Simulation summary

## GaIn$_2$AlN$_4$ (gallium indium aluminum nitride) (space group P4/mmm)
r2SCAN results
volume of the unit cell: 87.91 Å³
number of formula units Z: 1

## Mg$_3$Ir$_2$ZnSi$_2$ (magnesium iridium zinc silicide) (space group Cm)
PBEsol results
volume of the unit cell: 254.7 Å³
number of atoms in the cell: 16

## Co-Ni compound Co$_9$Ni (space group R$\bar{3}$m)
r2SCAN results
volume of the unit cell (hexagonal axes): 642.0 Å³
number of formula units Z: 6
volume per atom: 10.70 Å³

## Fe-Al compound Fe$_5$Al$_3$ (space group Im$\bar{3}$m)
EAM (force field) results
volume of the unit cell (Z = 2): 206.4 Å³

## Cu2Au5 (space group C2/c)
r2SCAN results
volume of the unit cell (28 atoms): 447.7 Å³

## La-Pt compound LaPt$_3$ (space group Pm$\bar{3}$m)
r2SCAN results
volume of the unit cell (Z = 1): 74.88 Å³
volume per atom: 18.72 Å³

## BrCl$_3$Na$_4$ (space group Pm$\bar{3}$m)
r2SCAN results
volume of the unit cell: 185.4 Å³
number of formula units Z: 1

## Pt-Rh-Co compound Pt$_3$RhCo$_6$ (space group P3m1)
HSE06 results
volume of the unit cell (10 atoms): 134.1 Å³

## NiPd$_7$B$_4$ (nickel palladium boride) (space group Cm)
PET-MAD-S 1.6 (machine-learned potential) results
volume of the unit cell: 296.0 Å³
number of atoms in the cell: 24
volume per atom: 12.33 Å³

## Th-Sn compound Th$_3$Sn (space group Pm$\bar{3}$m)
r2SCAN results
volume of the unit cell (Z = 1): 120.6 Å³

## LiInTa2N4 (space group F222)
PBEsol results
volume of the unit cell: 336.2 Å³
number of atoms in the cell: 32

## Ta-Ni compound Ta$_4$Ni (space group Fmmm)
MACE-MPA-0 (machine-learned potential) results
volume of the unit cell (20 atoms): 333.6 Å³

## Mg$_2$Sn$_3$O$_8$ (magnesium tin oxide) (space group C2/m)
HSE06 results
volume of the unit cell (Z = 2): 323.0 Å³

## Ag$_2$InSnSb$_2$ (silver indium tin antimonide) (space group Cm)
HSE06 results
volume of the unit cell: 285.7 Å³
number of formula units Z: 2

## ordered Ga$_{0.75}$Al$_{0.25}$P (space group R3m)
MACE-MPA-0+D3(BJ) (machine-learned potential) results
volume of the unit cell (hexagonal axes): 485.4 Å³
number of atoms in the cell: 24

## Sr4Cu3AgZn2 (space group Cm)
LDA results
volume of the unit cell: 455.7 Å³
number of atoms in the cell: 20

## MgSSe$_2$TeZn$_3$ (space group Cm)
HSE06 results
volume of the unit cell: 391.5 Å³
number of formula units Z: 2
volume per atom: 24.47 Å³

## cubic CsCdCl3 (space group Pm-3m)
SevenNet-0 (machine-learned potential) results
volume of the unit cell (Z = 1): 152.4 Å³

## columbite-type O$_6$V$_2$Zn
r2SCAN results
volume of the unit cell: 361.1 Å³
number of formula units Z: 4

## HfNbZnIn (space group P4mm)
PBEsol results
volume of the unit cell (Z = 1): 72.28 Å³
volume per atom: 18.07 Å³

## Hf$_3$N$_3$O (space group I$\bar{4}$3m)
r2SCANh results
volume of the unit cell (56 atoms): 737.0 Å³

## MoSSe (space group P$\bar{6}$m2)
MACE-MPA-0+D3(BJ) (machine-learned potential) results
volume of the unit cell (6 atoms): 113.7 Å³
volume per atom: 18.96 Å³

## Zn$_2$Pb$_3$SnS$_6$ (zinc lead tin sulfide) (space group P3m1)
PBEsol results
volume of the unit cell (Z = 1): 263.2 Å³

## Cu-Zn-Ga compound CuZn$_2$Ga$_6$ (space group R3)
r2SCAN results
volume of the unit cell (hexagonal axes, 27 atoms): 462.2 Å³
volume per atom: 17.12 Å³